Computed values

We ran GGA-PBEsol on IrPd3 (Pm-3m) and found that its mean coefficient of linear thermal expansion at T = 300 K is 9.064 ppm/°C, its macroscopic Grüneisen parameter at 300 K is 2.363, its constant-pressure heat capacity at 300 K is 101.00 J/(mol K) and its entropy at 298.15 K is 141.80 J/(mol K).
When rock-salt NaCl (Fm-3m) is calculated with GGA-PBEsol, the mean coefficient of linear thermal expansion at T = 300 K is 36.29 ppm/°C, the macroscopic Grüneisen parameter at 300 K is 1.601, the constant-pressure heat capacity at 300 K is 50.28 J/(mol K) and the entropy at 298.15 K is 71.34 J/(mol K). Experimentally, NaCl (Fm-3m) has a linear thermal expansion coefficient of 40 10⁻⁶/K (cubic, single crystal, 298 K), a Grüneisen parameter of 1.63 (298 K, thermal expansion), a heat capacity of 49.8 J/(mol K) (rock salt, 273 K) and a standard entropy of 72.1 J/(mol K) (halite, 298.15 K).